With LDA, we obtain for C3BrN [P2_1/m] a calculated smallest direct gap of 3.596 eV.
With r2SCAN, we obtain for Fe4V [I4/m] an electrons per atom (filled shells, V 3d) of 3.9, a band centre from the Fermi level (filled shells, V 3d) of -2.34 eV, an electrons per atom (filled shells, Fe 3d) of 6.8 and a band centre from the Fermi level (filled shells, Fe 3d) of -2.53 eV.